First-principles data

Within DFT-PBE, tetragonal LaLuAl$_2$O$_6$ [P4/mmm] is found to have a volume of the conventional unit cell of 105.0 Å³ and a number of formula units Z of 1. BaLaNiO4 [Cmcm] was studied in PBE+U, where its volume of the unit cell (Z = 4) equals 397.0 Å³. Within DFT-HSE06, orthorhombic Ba$_2$CdAs$_2$ [Cmc2$_1$] is found to have a conventional cell volume of 656.0 Å³, a number of atoms in the cell of 20 and a volume per atom of 32.80 Å³. Within HSE06+D3, tetragonal CuInSi$_2$P$_4$ [I$\bar{4}$2m] is found to have a unit-cell volume (16 atoms) of 302.1 Å³.